Calculated properties

Zn$_{2}$CdMg$_{2}$S$_{5}$ (space group I$\bar{4}$m2), ε$_{biax}$ = -1.5% in the (001) plane by PBEsol -> min. optical phonon freq. at Γ (imag. as negative) 43.45 1/cm, average electronic part of the relative permittivity 5.266, n$_{avg}$ (long-wavelength limit, mean over directions) 2.295, n$_{e}$ − n$_{o}$ -0.006
L12 Ni$_{3}$Ge by r2SCAN -> F$_{vib}$ including zero-point energy at 50 K 36 meV per atom, F$_{vib}$ including zero-point energy at 100 K 34 meV per atom, F$_{vib}$ including zero-point energy at 200 K 19 meV per atom, F$_{vib}$ including zero-point energy at 298 K -6 meV per atom, F$_{vib}$ including zero-point energy at 600 K -126 meV per atom, F$_{vib}$ including zero-point energy at 1000 K -343 meV per atom
MoW$_{7}$Se$_{16}$ (space group P$\bar{6}$m2) by r2SCAN and r2SCAN+rVV10 (remark: signs depend on the cell's orientation) -> ionic contribution to the electro-optic coefficient r$_{22}$ 0.01 pm/V
potassium hexafluorostannate(IV) (space group P4$_{2}$/mnm) by HSE06 -> calculated energy band gap 7.85 eV
AlAcCaS$_{4}$ (space group P2$_{1}$/m) by r2SCAN -> d$_{NN}$(Al–S) 2.20 Å, d$_{NN}$(Ca–S) 2.85 Å, d$_{NN}$(Ac–S) 2.90 Å
Ca$_{4}$SeS$_{2}$Te (space group Pmmm) by LDA (remark: doubtful: it includes the strain energy of another functional's geometry) -> formation energy -2.04 eV per atom
SnCrSeF$_{2}$ (space group P4/mmm) by r2SCAN -> Cr 3d electron count per atom (filled states) 4.3, chromium 3d band centre (filled states only, Fermi level at zero) -2.60 eV, Sn 5s electron count per atom (filled states) 1.9, tin 5s band centre (filled states only, Fermi level at zero) -6.76 eV, Sn 5p electron count per atom (filled states) 1.3, tin 5p band centre (filled states only, Fermi level at zero) -3.77 eV
BaLa2Ir (space group R-3m) by r2SCAN -> formation energy -0.48 eV per atom
ScCuZn2 (space group F-43m) by r2SCAN -> wavelength of the reflectance dip 410 nm, reflectivity at the bottom of the spectral dip 34 %
BaTl$_{2}$P$_{4}$O$_{12}$ (space group I$\bar{4}$) by r2SCAN -> Tl 6s electron count per atom (filled states) 1.9, centre of gravity of the occupied Tl 6s states with respect to the top of the valence band -2.24 eV, Tl 6p electron count per atom (filled states) 0.5, centre of gravity of the occupied Tl 6p states with respect to the top of the valence band -3.03 eV, Ba 5p electron count per atom (filled states) 5.9, centre of gravity of the occupied Ba 5p states with respect to the top of the valence band -9.67 eV
YZnSn (space group P63/mmc) by MACE-MPA-0 (machine-learned potential) -> formation energy -0.54 eV per atom
Ga$_{0.6875}$Al$_{0.3125}$N/GaN interface on Al$_{0.4375}$Ga$_{0.5625}$N(10$\bar{1}$0) by HSE06 + spin-orbit coupling (remark: this method failed a lab check: barrier for holes) -> valence band offset ΔE$_{v}$ (positive if lower in GaN) -0.272 eV
AgBiS (space group P1) by PET-OMat-S (machine-learned potential) -> bulk modulus B 17 GPa
V$_{2}$Mo$_{2}$S$_{3}$Te$_{5}$ (space group P3m1), indium dopant on a molybdenum site (site 1 of 2), 1 out of 6 by PBEsol+DMFT -> highest long-lived on-site d-electron moment in the paramagnetic (PM) phase 0.810 Bohr magnetons, max. d-shell μ$_{inst}$ 2.036 Bohr magnetons
PdCrTe3 (space group R-3) by r2SCAN -> unsigned on-site spin magnetic moment (Cr, w/ SOC) 3.20 Bohr magnetons
AgBSe$_{2}$ (space group C2/c) by r2SCAN + spin-orbit coupling -> σ/τ (undoped, best-conducting axis, 900 K) 0.0034 ×10¹⁸ per Ω m s, intrinsic conductivity per relaxation time σ/τ at 900 K along the second most conductive axis 0.0027 ×10¹⁸ per Ω m s, lowest principal conductivity over scattering time at 900 K without doping 0.0015 ×10¹⁸ per Ω m s